Simulation summary

Calculations on TmPdAl (Pnma) with r2SCAN yield an electric field gradient Vzz at Pd of 14.2 ×10²¹ V/m², a (Vxx − Vyy)/Vzz at the Pd site of 0.41, an abs(CQ) for Pd of 227 MHz, a highest nuclear quadrupole resonance frequency of palladium of 65.9 MHz, an electric field gradient Vzz at Al of -1.23 ×10²¹ V/m² and a (Vxx − Vyy)/Vzz at the Al site of 0.84.

With r²SCAN+rVV10, we obtain for CsRb4KSb2 (P-6m2) an electric field gradient Vzz at Cs of 16.8 ×10²¹ V/m², a (Vxx − Vyy)/Vzz at the Cs site of 0.00, an abs(CQ) for Cs of 1.39 MHz, a highest nuclear quadrupole resonance frequency of cesium of 0.299 MHz, an electric field gradient Vzz at K of 3.43 ×10²¹ V/m² and a (Vxx − Vyy)/Vzz at the K site of 0.00.

Calculations on Mg6Sn2Ge (Immm) with r2SCAN yield an electric field gradient Vzz at Sn of -1.69 ×10²¹ V/m², a (Vxx − Vyy)/Vzz at the Sn site of 0.16, an electric field gradient Vzz at Ge of 2.17 ×10²¹ V/m², a (Vxx − Vyy)/Vzz at the Ge site of 0.12, an abs(CQ) for Ge of 10.3 MHz and a highest nuclear quadrupole resonance frequency of germanium of 1.71 MHz.

With r2SCAN, we obtain for BaSrMgNbO6 (F-43m) an electric field gradient Vzz at Ba of 0.00 ×10²¹ V/m², an electric field gradient Vzz at Sr of 0.00 ×10²¹ V/m², an electric field gradient Vzz at Mg of 0.00 ×10²¹ V/m², an electric field gradient Vzz at Nb of 0.00 ×10²¹ V/m², an electric field gradient Vzz at O of -2.84 ×10²¹ V/m² and a (Vxx − Vyy)/Vzz at the O site of 0.68.

Calculations on Ba3Au4In4 (I-43m) with r2SCAN yield an electric field gradient Vzz at Ba of -12.5 ×10²¹ V/m², a (Vxx − Vyy)/Vzz at the Ba site of 0.00, an abs(CQ) for Ba of 71.3 MHz, a highest nuclear quadrupole resonance frequency of barium of 35.6 MHz, an electric field gradient Vzz at In of -0.10 ×10²¹ V/m² and a (Vxx − Vyy)/Vzz at the In site of 0.00.

Calculations on BaAu2SnBi (P21/m) with r²SCAN+rVV10 yield an electric field gradient Vzz at Ba of 2.70 ×10²¹ V/m², a (Vxx − Vyy)/Vzz at the Ba site of 0.09, an abs(CQ) for Ba of 15.4 MHz, a highest nuclear quadrupole resonance frequency of barium of 7.71 MHz and a (Vxx − Vyy)/Vzz at the Sn site of 0.98.

Calculations on V2Te3Se (Pm) with r²SCAN+rVV10 yield an electric field gradient Vzz at Se of -4.27 ×10²¹ V/m² and a (Vxx − Vyy)/Vzz at the Se site of 0.17.

With r²SCAN+U, we obtain for Rb2CaMnF6 (Fm-3m) an electric field gradient Vzz at Rb of 0.00 ×10²¹ V/m², an electric field gradient Vzz at Ca of 0.00 ×10²¹ V/m², an electric field gradient Vzz at Mn of 0.00 ×10²¹ V/m², an electric field gradient Vzz at F of 3.28 ×10²¹ V/m² and a (Vxx − Vyy)/Vzz at the F site of 0.00.

Calculations on La6CoPt2 (P21/c) with r2SCAN yield an electric field gradient Vzz at Co of 4.72 ×10²¹ V/m², a (Vxx − Vyy)/Vzz at the Co site of 0.32, an abs(CQ) for Co of 48.0 MHz and a highest nuclear quadrupole resonance frequency of cobalt of 10.2 MHz.

With r2SCAN, we obtain for Zr3Cu (Imm2) an electric field gradient Vzz at Cu of 1.78 ×10²¹ V/m², a (Vxx − Vyy)/Vzz at the Cu site of 0.62, an abs(CQ) for Cu of 9.45 MHz and a highest nuclear quadrupole resonance frequency of copper of 5.02 MHz.

Calculations on CoZn2Ga (Pmmn) with r2SCAN yield an electric field gradient Vzz at Co of 2.14 ×10²¹ V/m², a (Vxx − Vyy)/Vzz at the Co site of 0.65, an abs(CQ) for Co of 21.7 MHz, a highest nuclear quadrupole resonance frequency of cobalt of 4.44 MHz, an electric field gradient Vzz at Zn of 1.82 ×10²¹ V/m² and a (Vxx − Vyy)/Vzz at the Zn site of 0.65.

With r2SCAN, we obtain for Y3AgIn3Ge2 (P-62m) an electric field gradient Vzz at Y of 1.79 ×10²¹ V/m², a (Vxx − Vyy)/Vzz at the Y site of 0.02, an electric field gradient Vzz at Ag of -4.12 ×10²¹ V/m², a (Vxx − Vyy)/Vzz at the Ag site of 0.00, an electric field gradient Vzz at In of -7.21 ×10²¹ V/m² and a (Vxx − Vyy)/Vzz at the In site of 0.23.

Calculations on SrZrF6 (Cmme) with r2SCAN yield an electric field gradient Vzz at Sr of 5.06 ×10²¹ V/m², a (Vxx − Vyy)/Vzz at the Sr site of 0.33, an abs(CQ) for Sr of 37.3 MHz, a highest nuclear quadrupole resonance frequency of strontium of 6.17 MHz, an electric field gradient Vzz at Zr of 8.67 ×10²¹ V/m² and a (Vxx − Vyy)/Vzz at the Zr site of 0.05.

Calculations on Zn3BeSe4 (P-43m) with r2SCAN yield an electric field gradient Vzz at Zn of 1.80 ×10²¹ V/m², a (Vxx − Vyy)/Vzz at the Zn site of 0.00, an abs(CQ) for Zn of 5.31 MHz, a highest nuclear quadrupole resonance frequency of zinc of 1.59 MHz, an electric field gradient Vzz at Be of 0.00 ×10²¹ V/m² and an electric field gradient Vzz at Se of 1.39 ×10²¹ V/m².

Calculations on Pd4AuGa (Cmmm) with r2SCAN yield an electric field gradient Vzz at Ga of -2.36 ×10²¹ V/m², a (Vxx − Vyy)/Vzz at the Ga site of 0.04, an abs(CQ) for Ga of 9.76 MHz and a highest nuclear quadrupole resonance frequency of gallium of 4.88 MHz.

Calculations on Nb5Rh4Zn (P4/mmm) with r2SCAN yield an electric field gradient Vzz at Zn of -2.89 ×10²¹ V/m², a (Vxx − Vyy)/Vzz at the Zn site of 0.00, an abs(CQ) for Zn of 8.53 MHz and a highest nuclear quadrupole resonance frequency of zinc of 2.56 MHz.

Calculations on Ho2Ti2O7 (Fd-3m) with r2SCAN yield an electric field gradient Vzz at Ti of 4.70 ×10²¹ V/m², a (Vxx − Vyy)/Vzz at the Ti site of 0.00, an abs(CQ) for Ti of 28.1 MHz and a highest nuclear quadrupole resonance frequency of titanium of 6.01 MHz.

Calculations on Mg2ScCr3Se8 (R-3m) with r2SCAN yield an electric field gradient Vzz at Mg of -0.078 ×10²¹ V/m², a (Vxx − Vyy)/Vzz at the Mg site of 0.00, an abs(CQ) for Mg of 0.377 MHz, a highest nuclear quadrupole resonance frequency of magnesium of 0.113 MHz, an electric field gradient Vzz at Sc of -0.74 ×10²¹ V/m² and a (Vxx − Vyy)/Vzz at the Sc site of 0.00.

Calculations on Ti2VPt (P42/mmc) with r2SCAN yield an electric field gradient Vzz at Ti of 4.57 ×10²¹ V/m², a (Vxx − Vyy)/Vzz at the Ti site of 0.27, an abs(CQ) for Ti of 27.3 MHz, a highest nuclear quadrupole resonance frequency of titanium of 5.81 MHz, an electric field gradient Vzz at V of 0.76 ×10²¹ V/m² and a (Vxx − Vyy)/Vzz at the V site of 0.00.

Calculations on LaRh6Si4 (P-6m2) with r2SCAN yield an electric field gradient Vzz at La of -5.57 ×10²¹ V/m², a (Vxx − Vyy)/Vzz at the La site of 0.00, an abs(CQ) for La of 27.7 MHz and a highest nuclear quadrupole resonance frequency of lanthanum of 5.94 MHz.

Calculations on C9H11FN2O3 (P-1) with r²SCAN+rVV10 yield an electric field gradient Vzz at F of 28.8 ×10²¹ V/m² and a (Vxx − Vyy)/Vzz at the F site of 0.13.

With r2SCAN, we obtain for PbCdGeO5 (C2/c) an electric field gradient Vzz at Pb of -22.8 ×10²¹ V/m², a (Vxx − Vyy)/Vzz at the Pb site of 0.32, an electric field gradient Vzz at Cd of 17.5 ×10²¹ V/m², a (Vxx − Vyy)/Vzz at the Cd site of 0.61, an electric field gradient Vzz at Ge of -2.99 ×10²¹ V/m² and a (Vxx − Vyy)/Vzz at the Ge site of 0.91.

Calculations on Rb2ThBr2Cl4 (I4/mmm) with r²SCAN+rVV10 yield an electric field gradient Vzz at Cl of 0.33 ×10²¹ V/m², a (Vxx − Vyy)/Vzz at the Cl site of 0.26, an abs(CQ) for Cl of 0.647 MHz and a highest nuclear quadrupole resonance frequency of chlorine of 0.327 MHz.

With r2SCAN, we obtain for Y2V4Ga3C3 (C2/c) an electric field gradient Vzz at Y of 3.47 ×10²¹ V/m² and a (Vxx − Vyy)/Vzz at the Y site of 0.65.

With r2SCAN, we obtain for Sc4Pd5Cu (P4/mmm) an electric field gradient Vzz at Cu of 4.08 ×10²¹ V/m², a (Vxx − Vyy)/Vzz at the Cu site of 0.00, an abs(CQ) for Cu of 21.7 MHz and a highest nuclear quadrupole resonance frequency of copper of 10.9 MHz.

Calculations on Pt5In (C2/m) with r2SCAN yield an electric field gradient Vzz at In of 1.64 ×10²¹ V/m², a (Vxx − Vyy)/Vzz at the In site of 0.80, an abs(CQ) for In of 30.6 MHz and a highest nuclear quadrupole resonance frequency of indium of 4.83 MHz.

With r²SCAN+rVV10, we obtain for Pb(AsF6)F (P-1) an electric field gradient Vzz at Pb of 27.3 ×10²¹ V/m², a (Vxx − Vyy)/Vzz at the Pb site of 0.78, an electric field gradient Vzz at As of 0.80 ×10²¹ V/m², a (Vxx − Vyy)/Vzz at the As site of 0.31, an abs(CQ) for As of 6.02 MHz and a highest nuclear quadrupole resonance frequency of arsenic of 3.06 MHz.

Calculations on CsHg2InBr8 (P-1) with r²SCAN+rVV10 yield an electric field gradient Vzz at Cs of -1.90 ×10²¹ V/m², a (Vxx − Vyy)/Vzz at the Cs site of 0.33, an abs(CQ) for Cs of 0.158 MHz, a highest nuclear quadrupole resonance frequency of cesium of 0.033 MHz, an electric field gradient Vzz at In of -17.1 ×10²¹ V/m² and a (Vxx − Vyy)/Vzz at the In site of 0.08.

With r2SCAN, we obtain for ZrPd5Al (P4/mmm) an electric field gradient Vzz at Zr of -1.85 ×10²¹ V/m², a (Vxx − Vyy)/Vzz at the Zr site of 0.00, an abs(CQ) for Zr of 7.89 MHz, a highest nuclear quadrupole resonance frequency of zirconium of 2.37 MHz, an electric field gradient Vzz at Al of -0.27 ×10²¹ V/m² and a (Vxx − Vyy)/Vzz at the Al site of 0.00.

With r2SCAN, we obtain for La2Ni4InAl (P-3m1) an electric field gradient Vzz at La of -6.39 ×10²¹ V/m², a (Vxx − Vyy)/Vzz at the La site of 0.00, an abs(CQ) for La of 31.8 MHz, a highest nuclear quadrupole resonance frequency of lanthanum of 6.82 MHz, an electric field gradient Vzz at In of 21.0 ×10²¹ V/m² and a (Vxx − Vyy)/Vzz at the In site of 0.00.

Calculations on BaGdCo2O5 (P4/mmm) with r²SCAN+U yield an electric field gradient Vzz at Ba of 9.61 ×10²¹ V/m², a (Vxx − Vyy)/Vzz at the Ba site of 0.01, an abs(CQ) for Ba of 54.8 MHz, a highest nuclear quadrupole resonance frequency of barium of 27.4 MHz, an electric field gradient Vzz at Gd of -5.06 ×10²¹ V/m² and a (Vxx − Vyy)/Vzz at the Gd site of 0.02.

With r2SCAN, we obtain for Co3Ni12Rh (P4/mmm) an electric field gradient Vzz at Rh of -1.00 ×10²¹ V/m² and a (Vxx − Vyy)/Vzz at the Rh site of 0.00.